First-principles data

Within PBE0, Cu3PSe4 [I-42m] is found to have a unit cell volume of 331.2 Å³, a number of atoms in the cell of 16 and a volume per atom of 20.70 Å³.

Within PET-OMat-S (machine-learned potential), MgCd3O4 [Pm-3m] is found to have a conventional cell volume (8 atoms) of 103.3 Å³.

Within rVV10, Hf4Se5S3 [Pm] is found to have a cell volume of 299.9 Å³ and a number of formula units Z of 1.

Within PBE, SnFe4Si3 [R3] is found to have a cell volume (hexagonal axes) of 302.0 Å³ and a number of formula units Z of 3.

Al2CuLiSe4 [I-4] was studied in PET-OMat-S (machine-learned potential), where its unit cell volume equals 364.1 Å³ and its number of atoms in the cell equals 16.

Within GFN1-xTB (tight binding), Ti3C [R-3c] is found to have a cell volume V (hexagonal axes, Z = 6) of 337.9 Å³ and a volume per atom of 14.08 Å³.

Within M06-SX, cubic perovskite HgCsCl3 is found to have a cell volume V (Z = 1) of 151.9 Å³.

In4Ir4CaSr [Cmmm] was studied in PET-OMAD-S (machine-learned potential), where its volume of the conventional unit cell (20 atoms) equals 432.9 Å³ and its volume per atom equals 21.64 Å³.

Within SevenNet-0 (machine-learned potential), AlSiGeTaO8 [I-4m2] is found to have a unit cell volume (Z = 2) of 248.2 Å³ and a volume per atom of 10.34 Å³.

Within r2SCAN, CaMgZr2N4 [R-3m] is found to have a unit cell volume (hexagonal axes) of 296.6 Å³ and a number of formula units Z of 3.

CeNb3O9 [Ima2] was studied in r2SCAN, where its cell volume (52 atoms) equals 727.5 Å³.

Within r2SCAN, ZnTiSc2N [P4/mmm] is found to have a conventional cell volume (5 atoms) of 78.48 Å³.

Within AM05, Pd8Hf [I4/mmm] is found to have a volume of the conventional unit cell of 268.0 Å³ and a number of atoms in the cell of 18.

LaIn2N3 [P-3m1] was studied in r2SCAN, where its unit cell volume (6 atoms) equals 86.71 Å³.

Hg3AsS4Cl [P63mc] was studied in BLYP (remark: it relaxed far from the starting structure), where its conventional cell volume equals 949.7 Å³ and its number of atoms in the cell equals 18.

Hf2BiNaO6 [I-42m] was studied in MACE-MPA-0+D3(BJ) (machine-learned potential), where its volume of the conventional unit cell equals 264.4 Å³ and its number of atoms in the cell equals 20.